Calculated properties

At the WC level, In3PSb2 (I-4m2) shows a volume of the unit cell of 372.8 Å³ and a number of formula units Z of 2.
At the SCAN+rVV10 level, SrBaRb2I6 (R3) shows a unit cell volume (hexagonal axes) of 1542 Å³ and a number of formula units Z of 3.
At the r2SCAN meta-GGA level, CoIr2Ge (I4/mcm) shows a conventional cell volume of 218.7 Å³ and a number of atoms in the cell of 16.
At the DFT (PBEsol) level, Pb2TiSnO6 (Pmm2) shows a unit cell volume of 130.1 Å³, a number of atoms in the cell of 10 and a volume per atom of 13.01 Å³.
According to r2SCAN+rVV10, Pd29Se4 (P-42m) has a unit cell volume of 535.3 Å³ and a number of formula units Z of 1.
According to DFT (PBEsol), AlScMgO4 (Imma) has a unit cell volume (28 atoms) of 299.1 Å³.
According to r2SCAN meta-GGA, Sc2Co5P3 (Cmc21) has a volume of the unit cell (Z = 4) of 492.0 Å³.
At the DFT (PBEsol) level, MgV2Pd2 (I4/mmm) shows a cell volume V of 145.5 Å³ and a number of atoms in the cell of 10.